formula; space group; theory; remark; result
LaYSe3; Pnma; mBEEF; -; "unit-cell volume 579.6 Å³; number of formula units Z 4"
Cd2STe; P3m1, #156; PET-OMAD-S (machine-learned potential); -; "volume of the unit cell 117.0 Å³; number of formula units Z 1; volume per atom 29.26 Å³"
PdCoSr2N; P4/mmm, #123; DFT (PBEsol); -; "volume of the unit cell 97.89 Å³; number of formula units Z 1"
FeSb2; Pnnm, #58; DFT (PBEsol); -; "cell volume V 115.7 Å³; number of formula units Z 2; volume per atom 19.29 Å³"
Na2KP; Immm, #71; r2SCAN meta-GGA; -; "unit cell volume 184.7 Å³; number of atoms in the cell 8"
Sr2CaSe3; P-3m1; OFR2; -; "cell volume 169.8 Å³; number of formula units Z 1; volume per atom 28.30 Å³"
Y3Si2; P4/mbm, #127; optB86b-vdW; -; "unit cell volume 233.7 Å³; number of formula units Z 2; volume per atom 23.37 Å³"
InRu2Y3; P4/mmm, #123; DFT (PBEsol); -; unit cell volume (Z = 1) 127.1 Å³
LaBr2Cl; Pm, #6; PET-OMat-S (machine-learned potential); -; "unit-cell volume 244.1 Å³; number of atoms in the cell 8; volume per atom 30.51 Å³"
GeF2; Fm-3m, #225; DFT-LDA; -; "volume of the conventional unit cell 155.7 Å³; number of formula units Z 4"
Mn6Ga2Ge; C2/m; r2SCAN meta-GGA; -; "volume of the conventional unit cell 259.7 Å³; number of formula units Z 2"
Au3Co3O8; R32, #155; PET-OMat-S (machine-learned potential); -; "conventional cell volume (hexagonal axes) 526.4 Å³; number of formula units Z 3; volume per atom 12.53 Å³"
SnIn2; Fm-3m, #225; DFT (PBE); -; cell volume (12 atoms) 383.5 Å³
Fe4HoAs12; Im-3, #204; DFT (PBE); -; "volume of the conventional unit cell 578.3 Å³; number of atoms in the cell 34"
SnZrLaKO6; I-4, #82; DFT (PBEsol); -; "cell volume 269.2 Å³; number of formula units Z 2; volume per atom 13.46 Å³"
VFeCoGe; F-43m; r2SCAN meta-GGA; -; cell volume (16 atoms) 186.6 Å³
CoLi2GeO4; P2/m, #10; DFT (PBEsol); -; "volume of the unit cell 70.46 Å³; number of formula units Z 1; volume per atom 8.808 Å³"
Ti2BiO5; P-1, #2; r2SCAN+U+rVV10; -; "conventional cell volume 832.6 Å³; number of formula units Z 8"
SnAg2BeTe3Se; P1, #1; DFT (PBEsol); -; "unit cell volume 222.9 Å³; number of atoms in the cell 8"
Co3CuAl2; Cm; r2SCAN meta-GGA; doubtful: it relaxed to a cell whose proportions differ from the given one's by over 8%; "cell volume V 142.4 Å³; number of formula units Z 2"
Ga2InZnAs3Te; Pc, #7; r2SCAN+rVV10; -; "volume of the unit cell 805.1 Å³; number of atoms in the cell 32"
NbO(SeO3)F; P31; r2SCAN+rVV10; -; unit-cell volume (21 atoms) 312.5 Å³
InAs; P42/mnm, #136; r2SCAN+rVV10; -; volume of the unit cell (8 atoms) 237.1 Å³
ordered AlP0.8As0.2; R-3m, #166; PET-OMAD-S (machine-learned potential); -; "unit cell volume (hexagonal axes) 489.0 Å³; number of atoms in the cell 30"
Ga4Au2Pd; C2/m, #12; r2SCAN meta-GGA; -; "conventional cell volume 247.7 Å³; number of atoms in the cell 14"
InScYN3; Imm2, #44; r2SCAN+rVV10; -; "conventional cell volume 154.6 Å³; number of atoms in the cell 12"
V3Fe2ZnO11; P-1, #2; r2SCAN+U; -; "volume of the conventional unit cell 417.5 Å³; number of atoms in the cell 34"
Cr3LiCl8; R-3m, #166; r2SCAN+U+rVV10; -; unit cell volume (hexagonal axes, Z = 3) 763.6 Å³
Hf3CsSb2; P-3m1, #164; r2SCAN+rVV10; -; cell volume (Z = 4) 796.1 Å³
ordered W0.75Mo0.25S2; Imm2, #44; rev-vdW-DF2; -; conventional cell volume (24 atoms) 432.5 Å³
NaHg2GaO4; I-42m; DFT-LDA; -; cell volume V (Z = 2) 236.7 Å³
Ni2Co3; P4/mmm, #123; MACE-MPA-0 (machine-learned potential); -; "unit cell volume 109.4 Å³; number of atoms in the cell 10; volume per atom 10.94 Å³"